Calculated properties

Crystal  Space group  Method  Result
Al2Na2PoTe3  Fmm2  r2SCAN meta-GGA  unit-cell volume (Z = 4) 961.8 Å³; volume per atom 30.06 Å³
Hf5U4P10  P-1  r2SCAN meta-GGA  unit cell volume 393.5 Å³; number of atoms in the cell 19
ZnCdHg  I4mm  r2SCAN+rVV10  cell volume 119.0 Å³; number of formula units Z 2; volume per atom 19.83 Å³
RuSc5S4  I4/m  r2SCAN meta-GGA  unit-cell volume 370.0 Å³; number of atoms in the cell 20
AgAu  C2/m  EAM (force field)  unit-cell volume (Z = 2) 67.01 Å³
CePO4  P21/c  optB88-vdW  unit-cell volume (Z = 4) 304.3 Å³
PaSc2Na3Te6  C2/m  r2SCAN+rVV10  volume of the conventional unit cell 710.2 Å³; number of formula units Z 2
VRh3  R-3m  HSE06 hybrid DFT  unit cell volume (hexagonal axes) 158.5 Å³; number of atoms in the cell 12